Compound & Space group & System & Theory & Remark & Result \\
\hline
CaSb₂Te₄ & R3̄m & temperature: 600, bands: hse06, carriers: holes, doping: 19 & r2SCAN's bands fitted to HSE06's (with spin-orbit coupling) & - & Eg used (HSE06+SOC) 0.53 eV \\
MgB4O7 & Cmcm & - & DFT (r2SCAN) & - & electric field gradient Vzz at Mg 1.08 ×10²¹ V/m²; quadrupole asymmetry parameter for magnesium 0.34; Mg quadrupolar coupling magnitude 5.21 MHz; highest Mg NQR frequency 1.53 MHz \\
AlAgSiSe₄ & I4̄ & antisite Se on the Al sublattice, in the growth environment that most promotes this defect & r2SCAN+rVV10 with HSE06 band edges & further charges may be stable & formation energy (EF = Eg/2) 1.25 eV \\
Sn₂Ni₂ScLa & P3̄m1 & 1 GPa & OFR2 & - & DOS within ~0.2 eV of EF 0.445 states/eV per atom \\